Q: What does r2SCAN+rVV10 give for Li2SnCl6 in P-31m?
A: The depth of the monolayer conduction band minimum below the vacuum level is 4.60 eV, the monolayer thickness excluding van der Waals radii is 2.78 Å, the lattice strain on going from bulk to free-standing monolayer is 0.2 %, the interlayer distance in the bulk crystal is 5.90 Å and the nearest atom-pair distance across the interlayer gap is 3.72 Å.

Task: estimate the r2SCAN+U+rVV10 result for Bi2NiF8 in C2/m.
Answer: depth of the monolayer conduction band minimum below the vacuum level 4.02 eV, monolayer thickness excluding van der Waals radii 2.79 Å, interlayer distance in the bulk crystal 4.00 Å and nearest atom-pair distance across the interlayer gap 2.58 Å

Task: estimate the r2SCAN+rVV10 result for SbBO3 in P-1.
Answer: depth of the monolayer conduction band minimum below the vacuum level 2.07 eV, monolayer thickness excluding van der Waals radii 3.65 Å, interlayer distance in the bulk crystal 5.93 Å and nearest atom-pair distance across the interlayer gap 3.01 Å